Computed values

Crystal & Symmetry & Method & Result & measured \\
\hline
hexagonal InLuO3 & P63cm & r2SCAN meta-GGA & distance to the convex hull 33 meV/atom; cohesive energy of the solid 5.87 eV per atom; theoretical density 8.29 g/cm3 & density = 8.3 g/cm³ \\
monoclinic PdGdKO3 & C2/m & r2SCAN meta-GGA & distance to the convex hull 6 meV/atom; cohesive energy of the solid 5.08 eV per atom; theoretical density 6.44 g/cm3 & - \\
monoclinic RbCmW2O8 & C2/c & r2SCAN meta-GGA & distance to the convex hull 0.0 meV/atom; cohesive energy of the solid 6.31 eV per atom; theoretical density 8.24 g/cm3; M_tot 0.00 μB per formula unit; E_form (SOC) -2.696 eV per atom & - \\
triclinic PbRb2SeS2 & P-1 & r²SCAN+rVV10 & distance to the convex hull 74 meV/atom; cohesive energy of the solid 3.17 eV per atom; theoretical density 4.23 g/cm3; E_form (SOC) -0.877 eV per atom & - \\
orthorhombic CDA & - & r2SCAN meta-GGA & distance to the convex hull 0.0 meV/atom; cohesive energy of the solid 3.92 eV per atom; theoretical density 3.55 g/cm3 & CsH2AsO4 (I-42d): density = 3.53 g/cm³ (single crystal) \\
orthorhombic AlCuCsF6 & Imma & r²SCAN+U & distance to the convex hull 0.0 meV/atom; theoretical density 4.35 g/cm3 & - \\
Pb2CdPuO6 & C2/m & r²SCAN+U & distance to the convex hull 104 meV/atom; theoretical density 9.25 g/cm3 & - \\
LiCaPdF6 & P42nm & r2SCAN meta-GGA & distance to the convex hull 69 meV/atom; cohesive energy of the solid 4.18 eV per atom; theoretical density 3.78 g/cm3 & - \\
type-IV clathrate silicon & - & r2SCAN meta-GGA & distance to the convex hull 111 meV/atom; cohesive energy of the solid 4.56 eV per atom; theoretical density 2.01 g/cm3 & Si (Fd-3m): cohesive energy = 450 kJ/mol (enthalpy of sublimation); Si (phase not stated): density = 2.33 g/cm³ (77 K) \\
monoclinic Hg2CN2Cl2 & P21/c & r2SCAN meta-GGA & distance to the convex hull 296 meV/atom; cohesive energy of the solid 3.07 eV per atom; theoretical density 5.96 g/cm3; E_form (SOC) -0.113 eV per atom & - \\
monoclinic LaSbO4 (lanthanum orthoantimonate) & C2/c & r2SCAN meta-GGA & distance to the convex hull 43 meV/atom; cohesive energy of the solid 5.51 eV per atom; theoretical density 6.43 g/cm3; E_form (SOC) -2.531 eV per atom & - \\
WTe2Cl6 & P21/c & r²SCAN+U+rVV10 & distance to the convex hull 42 meV/atom; theoretical density 4.17 g/cm3 & - \\
monoclinic V3ZnO8 & P21/m & r²SCAN+U & distance to the convex hull 37 meV/atom; theoretical density 3.78 g/cm3 & - \\
cubic NaTaF6 (sodium hexafluorotantalate) & Fm-3m & r2SCAN meta-GGA & distance to the convex hull 0.0 meV/atom; cohesive energy of the solid 5.26 eV per atom; theoretical density 3.62 g/cm3; E_form (SOC) -3.471 eV per atom & - \\
rhombohedral PaTl8Se6 & R-3 & r²SCAN+rVV10 & distance to the convex hull 22 meV/atom; cohesive energy of the solid 3.47 eV per atom; theoretical density 8.14 g/cm3; E_form (SOC) -0.619 eV per atom & - \\
C6H16F6N2OTi & P-1 & r²SCAN+rVV10 & distance to the convex hull 117 meV/atom; cohesive energy of the solid 4.34 eV per atom; theoretical density 1.90 g/cm3 & - \\